Computed values

When Cu2MgSiTe4 (I-42m) is calculated with r2SCAN+SOC (remark: The undoped crystal's own electrons and holes change the coefficient by 10 μV/K or more up to 10¹⁸ per cm³ at 900 K, and the second set's often at heavier doping and lower temperature too. Those values hang on the gap, and on giving electrons and holes the same relaxation time. r2SCAN usually makes a gap too narrow. HSE06 gives these bands a gap of 1.37 eV), the σ_aa/τ at zero doping and T = 600 K is 0.0011 ×10¹⁸ per Ω m s, the σ_aa/τ at zero doping and T = 900 K is 0.036 ×10¹⁸ per Ω m s, the undoped electrical conductivity over relaxation time along the c axis at 600 K is 0.00083 ×10¹⁸ per Ω m s and the undoped electrical conductivity over relaxation time along the c axis at 900 K is 0.026 ×10¹⁸ per Ω m s.
When HgZnSe2 (Cm) is calculated with r2SCAN+SOC (remark: The undoped crystal's own electrons and holes change the coefficient by 10 μV/K or more up to 10¹⁸ per cm³ at 600 K and up to 10¹⁹ at 900 K, and the second set's often at heavier doping and lower temperature too. Those values, of which some even have their sign reversed, hang on the gap, and on giving electrons and holes the same relaxation time. r2SCAN usually makes a gap too narrow. HSE06 gives these bands a gap of 0.84 eV), the ratio of electrical conductivity to relaxation time at room temperature without doping is 0.0016 ×10¹⁸ per Ω m s, the ratio of electrical conductivity to relaxation time at 600 K without doping is 0.11 ×10¹⁸ per Ω m s and the ratio of electrical conductivity to relaxation time at 900 K without doping is 0.58 ×10¹⁸ per Ω m s.
When Sb2Te2Se (R3m) is calculated with r2SCAN+SOC (remark: The undoped crystal's own electrons and holes change the coefficient by 10 μV/K or more up to 10¹⁸ per cm³ at 300 K, up to 10¹⁹ at 600 K and up to 10²⁰ at 900 K, and the second set's often at heavier doping and lower temperature too. Those values hang on the gap, and on giving electrons and holes the same relaxation time. r2SCAN usually makes a gap too narrow. HSE06 gives these bands a gap of 0.28 eV), the σ_aa/τ at zero doping and T = 600 K is 0.89 ×10¹⁸ per Ω m s, the σ_aa/τ at zero doping and T = 900 K is 3.4 ×10¹⁸ per Ω m s, the undoped electrical conductivity over relaxation time along the c axis at 600 K is 0.28 ×10¹⁸ per Ω m s and the undoped electrical conductivity over relaxation time along the c axis at 900 K is 1.3 ×10¹⁸ per Ω m s.
When MgSb2Se4 (C2/m) is calculated with HSE06+SOC, the conductivity-to-relaxation-time ratio (undoped, most conductive direction, 600 K) is 4.8e-05 ×10¹⁸ per Ω m s, the conductivity-to-relaxation-time ratio (undoped, most conductive direction, 900 K) is 0.0048 ×10¹⁸ per Ω m s, the undoped electrical conductivity over relaxation time along the second principal axis at 600 K is 3.9e-05 ×10¹⁸ per Ω m s, the undoped electrical conductivity over relaxation time along the second principal axis at 900 K is 0.0033 ×10¹⁸ per Ω m s, the intrinsic conductivity per relaxation time σ/τ at 600 K along the least conductive axis is 1.8e-05 ×10¹⁸ per Ω m s and the intrinsic conductivity per relaxation time σ/τ at 900 K along the least conductive axis is 0.0016 ×10¹⁸ per Ω m s.
We ran r2SCAN+SOC on YMgGa (P-62m) (remark: The undoped crystal's own electrons and holes change the coefficient by 10 μV/K or more up to 10²⁰ per cm³ at 300 K, up to 10²¹ at 600 K and up to 10²¹ at 900 K, and the second set's often at heavier doping and lower temperature too. Those values, of which some even have their sign reversed, hang on the overlap, and on giving electrons and holes the same relaxation time. r2SCAN can close a real gap. HSE06 gives these bands no gap) and found that its σ_aa/τ at zero doping and T = 300 K is 25 ×10¹⁸ per Ω m s, its σ_aa/τ at zero doping and T = 600 K is 28 ×10¹⁸ per Ω m s, its σ_aa/τ at zero doping and T = 900 K is 32 ×10¹⁸ per Ω m s, its undoped electrical conductivity over relaxation time along the c axis at room temperature is 82 ×10¹⁸ per Ω m s, its undoped electrical conductivity over relaxation time along the c axis at 600 K is 80 ×10¹⁸ per Ω m s and its undoped electrical conductivity over relaxation time along the c axis at 900 K is 83 ×10¹⁸ per Ω m s.
When Mg4SnGe (R-3m) is calculated with r2SCAN+SOC (remark: The undoped crystal's own electrons and holes change the coefficient by 10 μV/K or more up to 10¹⁹ per cm³ at 300 K, up to 10¹⁹ at 600 K and up to 10²⁰ at 900 K, and the second set's often at heavier doping and lower temperature too. Those values, of which some even have their sign reversed, hang on the gap, and on giving electrons and holes the same relaxation time. r2SCAN usually makes a gap too narrow. HSE06 gives these bands a gap of 0.13 eV), the σ_aa/τ at zero doping and T = 300 K is 0.45 ×10¹⁸ per Ω m s, the σ_aa/τ at zero doping and T = 600 K is 2.6 ×10¹⁸ per Ω m s, the σ_aa/τ at zero doping and T = 900 K is 6.6 ×10¹⁸ per Ω m s, the undoped electrical conductivity over relaxation time along the c axis at room temperature is 0.19 ×10¹⁸ per Ω m s, the undoped electrical conductivity over relaxation time along the c axis at 600 K is 1.3 ×10¹⁸ per Ω m s and the undoped electrical conductivity over relaxation time along the c axis at 900 K is 3.7 ×10¹⁸ per Ω m s.
When BeAs2 (C2/c) is calculated with r2SCAN+SOC (remark: The undoped crystal's own electrons and holes change the coefficient by 10 μV/K or more up to 10¹⁸ per cm³ at 600 K and up to 10¹⁹ at 900 K, and the second set's often at heavier doping and lower temperature too. Those values hang on the gap, and on giving electrons and holes the same relaxation time. r2SCAN usually makes a gap too narrow. HSE06 gives these bands a gap of 0.92 eV), the conductivity-to-relaxation-time ratio (undoped, most conductive direction, 300 K) is 5.5e-05 ×10¹⁸ per Ω m s, the conductivity-to-relaxation-time ratio (undoped, most conductive direction, 600 K) is 0.035 ×10¹⁸ per Ω m s, the conductivity-to-relaxation-time ratio (undoped, most conductive direction, 900 K) is 0.41 ×10¹⁸ per Ω m s, the undoped electrical conductivity over relaxation time along the second principal axis at room temperature is 4.1e-05 ×10¹⁸ per Ω m s, the undoped electrical conductivity over relaxation time along the second principal axis at 600 K is 0.027 ×10¹⁸ per Ω m s and the undoped electrical conductivity over relaxation time along the second principal axis at 900 K is 0.33 ×10¹⁸ per Ω m s.
When TlBSe3 (Cc) is calculated with r2SCAN+SOC (remark: The undoped crystal's own electrons and holes change the coefficient by 10 μV/K or more up to 10¹⁸ per cm³ at 900 K, and the second set's often at heavier doping and lower temperature too. Those values hang on the gap, and on giving electrons and holes the same relaxation time. r2SCAN usually makes a gap too narrow. HSE06 gives these bands a gap of 1.56 eV), the conductivity-to-relaxation-time ratio (undoped, most conductive direction, 600 K) is 0.00023 ×10¹⁸ per Ω m s, the conductivity-to-relaxation-time ratio (undoped, most conductive direction, 900 K) is 0.013 ×10¹⁸ per Ω m s, the undoped electrical conductivity over relaxation time along the second principal axis at 600 K is 0.00018 ×10¹⁸ per Ω m s, the undoped electrical conductivity over relaxation time along the second principal axis at 900 K is 0.010 ×10¹⁸ per Ω m s, the intrinsic conductivity per relaxation time σ/τ at 600 K along the least conductive axis is 0.00014 ×10¹⁸ per Ω m s and the intrinsic conductivity per relaxation time σ/τ at 900 K along the least conductive axis is 0.0079 ×10¹⁸ per Ω m s.
We ran HSE06+SOC on Sr2Ca2Bi2O (I4/mmm) and found that its σ_aa/τ at zero doping and T = 600 K is 0.0028 ×10¹⁸ per Ω m s, its σ_aa/τ at zero doping and T = 900 K is 0.058 ×10¹⁸ per Ω m s, its undoped electrical conductivity over relaxation time along the c axis at 600 K is 0.00045 ×10¹⁸ per Ω m s and its undoped electrical conductivity over relaxation time along the c axis at 900 K is 0.011 ×10¹⁸ per Ω m s.
We ran r2SCAN+SOC on cobalt phosphosulphide (Pbca) (remark: The undoped crystal's own electrons and holes change the coefficient by 10 μV/K or more up to 10¹⁸ per cm³ at 900 K, and the second set's often at heavier doping and lower temperature too. Those values hang on the gap, and on giving electrons and holes the same relaxation time. r2SCAN usually makes a gap too narrow. HSE06 gives these bands a gap of 1.88 eV) and found that its σ_aa/τ at zero doping and T = 600 K is 5.7e-05 ×10¹⁸ per Ω m s, its σ_aa/τ at zero doping and T = 900 K is 0.0058 ×10¹⁸ per Ω m s, its σ_bb/τ at zero doping and T = 600 K is 0.00015 ×10¹⁸ per Ω m s, its σ_bb/τ at zero doping and T = 900 K is 0.013 ×10¹⁸ per Ω m s, its undoped electrical conductivity over relaxation time along the c axis at 600 K is 7.1e-05 ×10¹⁸ per Ω m s and its undoped electrical conductivity over relaxation time along the c axis at 900 K is 0.0072 ×10¹⁸ per Ω m s.
We ran r2SCAN+SOC on KMo3Se3 (P63/m) (remark: The undoped crystal's own electrons and holes change the coefficient by 10 μV/K or more up to 10²⁰ per cm³ at 300 K, up to 10²⁰ at 600 K and up to 10²⁰ at 900 K, and the second set's often at heavier doping and lower temperature too. Those values, of which some even have their sign reversed, hang on the overlap, and on giving electrons and holes the same relaxation time. r2SCAN can close a real gap. HSE06 gives these bands no gap) and found that its σ_aa/τ at zero doping and T = 300 K is 0.038 ×10¹⁸ per Ω m s, its σ_aa/τ at zero doping and T = 600 K is 0.044 ×10¹⁸ per Ω m s, its σ_aa/τ at zero doping and T = 900 K is 0.076 ×10¹⁸ per Ω m s, its undoped electrical conductivity over relaxation time along the c axis at room temperature is 170 ×10¹⁸ per Ω m s, its undoped electrical conductivity over relaxation time along the c axis at 600 K is 200 ×10¹⁸ per Ω m s and its undoped electrical conductivity over relaxation time along the c axis at 900 K is 200 ×10¹⁸ per Ω m s.
We ran r2SCAN+SOC on CuScZrSe4 (Imma) (remark: The undoped crystal's own electrons and holes change the coefficient by 10 μV/K or more up to 10¹⁹ per cm³ at 300 K, up to 10²⁰ at 600 K and up to 10²⁰ at 900 K, and the second set's often at heavier doping and lower temperature too. Those values, of which some even have their sign reversed, hang on the overlap, and on giving electrons and holes the same relaxation time. r2SCAN can close a real gap. HSE06 gives these bands a gap of 0.31 eV) and found that its σ_aa/τ at zero doping and T = 300 K is 1.5 ×10¹⁸ per Ω m s, its σ_aa/τ at zero doping and T = 600 K is 3.1 ×10¹⁸ per Ω m s, its σ_aa/τ at zero doping and T = 900 K is 5.7 ×10¹⁸ per Ω m s, its σ_bb/τ at zero doping and T = 300 K is 1.7 ×10¹⁸ per Ω m s, its σ_bb/τ at zero doping and T = 600 K is 3.7 ×10¹⁸ per Ω m s and its σ_bb/τ at zero doping and T = 900 K is 6.4 ×10¹⁸ per Ω m s.